First-principles data

[r²SCAN] YPt2Sn [No. 194]: n(Sn 5p) per atom summed over filled states = 2.8, barycentre of the filled part of the Sn 5p band referenced to the Fermi energy = -3.63 eV
[r²SCAN] Ba3P3O10Br [No. 19]: n(Ba 5p) per atom summed over filled states = 6.0, centre of gravity of the occupied Ba 5p states with respect to the top of the valence band = -10.18 eV, n(P 3p) per atom summed over filled states = 1.1, centre of gravity of the occupied P 3p states with respect to the top of the valence band = -5.25 eV, n(O 2p) per atom summed over filled states = 5.1, centre of gravity of the occupied O 2p states with respect to the top of the valence band = -2.65 eV
[r2SCAN+rVV10] Ba4IrI2Br [P2/m]: n(Ba 5p) per atom summed over filled states = 6.0, barycentre of the filled part of the Ba 5p band referenced to the Fermi energy = -14.65 eV, n(Ir 5d) per atom summed over filled states = 8.8, barycentre of the filled part of the Ir 5d band referenced to the Fermi energy = -2.20 eV, n(I 5p) per atom summed over filled states = 5.7, barycentre of the filled part of the I 5p band referenced to the Fermi energy = -5.19 eV
[r²SCAN] Ba4Bi3F17 [P1]: n(Ba 5p) per atom summed over filled states = 5.9, centre of gravity of the occupied Ba 5p states with respect to the top of the valence band = -9.41 eV, n(Bi 6s) per atom summed over filled states = 1.9, centre of gravity of the occupied Bi 6s states with respect to the top of the valence band = -6.99 eV, n(Bi 6p) per atom summed over filled states = 1.0, centre of gravity of the occupied Bi 6p states with respect to the top of the valence band = -3.88 eV
[r²SCAN] BaRh3Si2 [No. 191]: n(Ba 5p) per atom summed over filled states = 5.9, barycentre of the filled part of the Ba 5p band referenced to the Fermi energy = -13.11 eV, n(Rh 4d) per atom summed over filled states = 8.5, barycentre of the filled part of the Rh 4d band referenced to the Fermi energy = -2.71 eV, n(Si 3p) per atom summed over filled states = 2.8, barycentre of the filled part of the Si 3p band referenced to the Fermi energy = -3.89 eV
[r²SCAN] La3Au4Ga2 [No. 12]: n(La 5d) per atom summed over filled states = 2.1, barycentre of the filled part of the La 5d band referenced to the Fermi energy = -2.62 eV, n(La 4f) per atom summed over filled states = 0.2, barycentre of the filled part of the La 4f band referenced to the Fermi energy = -1.96 eV, n(Au 5d) per atom summed over filled states = 9.5, barycentre of the filled part of the Au 5d band referenced to the Fermi energy = -4.90 eV
[r2SCAN+U] Pu2SiO5 [C2/c]: n(O 2p) per atom summed over filled states = 4.9, centre of gravity of the occupied O 2p states with respect to the top of the valence band = -4.63 eV
[r²SCAN] ZrTaGa [No. 69]: n(Ga 4p) per atom summed over filled states = 2.5, barycentre of the filled part of the Ga 4p band referenced to the Fermi energy = -2.58 eV
[r2SCAN+U+rVV10] RbKMnCl4 [No. 11]: n(Cl 3p) per atom summed over filled states = 5.7, centre of gravity of the occupied Cl 3p states with respect to the top of the valence band = -1.93 eV
[r²SCAN] CoNi12Ga3 [No. 123]: n(Ga 4p) per atom summed over filled states = 2.5, barycentre of the filled part of the Ga 4p band referenced to the Fermi energy = -4.40 eV
[r2SCAN+rVV10] FrAuO2 [No. 63]: n(Au 5d) per atom summed over filled states = 8.8, centre of gravity of the occupied Au 5d states with respect to the top of the valence band = -4.18 eV, n(O 2p) per atom summed over filled states = 5.0, centre of gravity of the occupied O 2p states with respect to the top of the valence band = -2.94 eV
[r²SCAN] Sr2CeBiO6 [P21/c]: n(Bi 6p) per atom summed over filled states = 1.2, barycentre of the filled part of the Bi 6p band referenced to the Fermi energy = -4.88 eV, n(O 2p) per atom summed over filled states = 5.0, barycentre of the filled part of the O 2p band referenced to the Fermi energy = -3.07 eV
[r²SCAN] V2MoAl [No. 123]: n(V 3d) per atom summed over filled states = 3.9, barycentre of the filled part of the V 3d band referenced to the Fermi energy = -1.90 eV, n(Mo 4d) per atom summed over filled states = 5.4, barycentre of the filled part of the Mo 4d band referenced to the Fermi energy = -2.54 eV, n(Al 3p) per atom summed over filled states = 2.5, barycentre of the filled part of the Al 3p band referenced to the Fermi energy = -3.12 eV
[r2SCAN+U] Cu2CoSeO6 [C2/c]: n(O 2p) per atom summed over filled states = 4.9, centre of gravity of the occupied O 2p states with respect to the top of the valence band = -3.64 eV
[r²SCAN] Ag2HfS3 [No. 64]: n(Ag 4d) per atom summed over filled states = 9.8, centre of gravity of the occupied Ag 4d states with respect to the top of the valence band = -3.54 eV, n(Hf 5d) per atom summed over filled states = 2.6, n(S 3p) per atom summed over filled states = 4.8, centre of gravity of the occupied S 3p states with respect to the top of the valence band = -3.13 eV
[r²SCAN] CsGaSiO4 [No. 173]: n(Cs 5p) per atom summed over filled states = 5.9, centre of gravity of the occupied Cs 5p states with respect to the top of the valence band = -5.94 eV, n(Ga 4s) per atom summed over filled states = 0.4, centre of gravity of the occupied Ga 4s states with respect to the top of the valence band = -6.66 eV, n(Ga 4p) per atom summed over filled states = 0.8, centre of gravity of the occupied Ga 4p states with respect to the top of the valence band = -4.02 eV
[r²SCAN] LaMg4Ni2 [No. 65]: n(La 5d) per atom summed over filled states = 2.5, barycentre of the filled part of the La 5d band referenced to the Fermi energy = -2.07 eV, n(La 4f) per atom summed over filled states = 0.2, barycentre of the filled part of the La 4f band referenced to the Fermi energy = -1.43 eV, n(Ni 3d) per atom summed over filled states = 9.0, barycentre of the filled part of the Ni 3d band referenced to the Fermi energy = -1.67 eV
[r²SCAN] ScMnNi [No. 74]: n(Sc 3d) per atom summed over filled states = 2.0, barycentre of the filled part of the Sc 3d band referenced to the Fermi energy = -1.82 eV, n(Mn 3d) per atom summed over filled states = 5.7, barycentre of the filled part of the Mn 3d band referenced to the Fermi energy = -2.49 eV, n(Ni 3d) per atom summed over filled states = 8.8, barycentre of the filled part of the Ni 3d band referenced to the Fermi energy = -2.23 eV
[r²SCAN] Ta2Co2RuIrZn2 [P-4m2]: n(Ta 5d) per atom summed over filled states = 4.1, barycentre of the filled part of the Ta 5d band referenced to the Fermi energy = -3.17 eV, n(Co 3d) per atom summed over filled states = 7.9, barycentre of the filled part of the Co 3d band referenced to the Fermi energy = -2.17 eV, n(Ru 4d) per atom summed over filled states = 7.6, barycentre of the filled part of the Ru 4d band referenced to the Fermi energy = -2.70 eV
[r²SCAN] Ti6O11(OH)2 [C2/m]: n(Ti 3d) per atom summed over filled states = 1.9, centre of gravity of the occupied Ti 3d states with respect to the top of the valence band = -2.85 eV, n(O 2p) per atom summed over filled states = 4.9, centre of gravity of the occupied O 2p states with respect to the top of the valence band = -2.15 eV, n(H 1s) per atom summed over filled states = 0.3, centre of gravity of the occupied H 1s states with respect to the top of the valence band = -5.83 eV
[r2SCAN+rVV10] Rb2GaSb2 [No. 62]: n(Rb 4p) per atom summed over filled states = 6.0, centre of gravity of the occupied Rb 4p states with respect to the top of the valence band = -11.88 eV, n(Ga 4s) per atom summed over filled states = 1.2, centre of gravity of the occupied Ga 4s states with respect to the top of the valence band = -6.40 eV, n(Ga 4p) per atom summed over filled states = 2.1, n(Sb 5s) per atom summed over filled states = 1.6
[r2SCAN+rVV10] Rb2HfS4 [Pbca]: n(Rb 4p) per atom summed over filled states = 6.0, centre of gravity of the occupied Rb 4p states with respect to the top of the valence band = -10.47 eV, n(Hf 5d) per atom summed over filled states = 2.6, n(S 3p) per atom summed over filled states = 4.7, centre of gravity of the occupied S 3p states with respect to the top of the valence band = -2.31 eV
[r²SCAN] LiRhPtGa [No. 216]: n(Ga 4p) per atom summed over filled states = 2.3, barycentre of the filled part of the Ga 4p band referenced to the Fermi energy = -3.75 eV
[r²SCAN] Pd8Ga2Te [No. 12]: n(Te 5s) per atom summed over filled states = 1.7, barycentre of the filled part of the Te 5s band referenced to the Fermi energy = -12.74 eV, n(Te 5p) per atom summed over filled states = 3.9, barycentre of the filled part of the Te 5p band referenced to the Fermi energy = -5.06 eV
[r²SCAN] Pa3B2C4 [No. 71]: n(Pa 6d) per atom summed over filled states = 2.6, n(Pa 5f) per atom summed over filled states = 1.5, barycentre of the filled part of the Pa 5f band referenced to the Fermi energy = -1.78 eV, n(B 2p) per atom summed over filled states = 2.2, n(C 2p) per atom summed over filled states = 3.0, barycentre of the filled part of the C 2p band referenced to the Fermi energy = -3.19 eV
[r²SCAN] BaPdCuAl5 [No. 44]: n(Al 3p) per atom summed over filled states = 2.3, barycentre of the filled part of the Al 3p band referenced to the Fermi energy = -3.27 eV
[r2SCAN+rVV10] GaHI4 [P-1]: n(Ga 4s) per atom summed over filled states = 1.1, centre of gravity of the occupied Ga 4s states with respect to the top of the valence band = -6.91 eV, n(Ga 4p) per atom summed over filled states = 1.8, n(H 1s) per atom summed over filled states = 0.7, centre of gravity of the occupied H 1s states with respect to the top of the valence band = -5.16 eV, n(I 5p) per atom summed over filled states = 5.1
[r²SCAN] TiWAs4 [No. 8]: n(Ti 3d) per atom summed over filled states = 3.0, barycentre of the filled part of the Ti 3d band referenced to the Fermi energy = -2.08 eV, n(W 5d) per atom summed over filled states = 5.1, barycentre of the filled part of the W 5d band referenced to the Fermi energy = -3.20 eV, n(As 4s) per atom summed over filled states = 1.6, barycentre of the filled part of the As 4s band referenced to the Fermi energy = -11.28 eV
[r²SCAN] Ca2Rh3PtGe4 [No. 115]: n(Rh 4d) per atom summed over filled states = 8.5, barycentre of the filled part of the Rh 4d band referenced to the Fermi energy = -2.88 eV, n(Pt 5d) per atom summed over filled states = 9.0, barycentre of the filled part of the Pt 5d band referenced to the Fermi energy = -4.17 eV, n(Ge 4s) per atom summed over filled states = 1.5, barycentre of the filled part of the Ge 4s band referenced to the Fermi energy = -9.29 eV
[r²SCAN] LaSiF7 [No. 11]: n(La 5d) per atom summed over filled states = 0.8, centre of gravity of the occupied La 5d states with respect to the top of the valence band = -2.55 eV, n(La 4f) per atom summed over filled states = 0.2, centre of gravity of the occupied La 4f states with respect to the top of the valence band = -1.67 eV, n(Si 3p) per atom summed over filled states = 0.6, centre of gravity of the occupied Si 3p states with respect to the top of the valence band = -4.30 eV
[r2SCAN+U] CaNpO2(SeO3)2 [No. 2]: n(Np 6d) per atom summed over filled states = 1.6, centre of gravity of the occupied Np 6d states with respect to the top of the valence band = -3.71 eV, n(Np 5f) per atom summed over filled states = 3.6, centre of gravity of the occupied Np 5f states with respect to the top of the valence band = -1.69 eV, n(Se 4p) per atom summed over filled states = 2.1, centre of gravity of the occupied Se 4p states with respect to the top of the valence band = -4.62 eV
[r²SCAN] Ba2Mg2CuP3 [No. 194]: n(Ba 5p) per atom summed over filled states = 6.0, centre of gravity of the occupied Ba 5p states with respect to the top of the valence band = -13.51 eV, n(Cu 3d) per atom summed over filled states = 9.8, centre of gravity of the occupied Cu 3d states with respect to the top of the valence band = -2.74 eV, n(P 3p) per atom summed over filled states = 4.9, centre of gravity of the occupied P 3p states with respect to the top of the valence band = -2.32 eV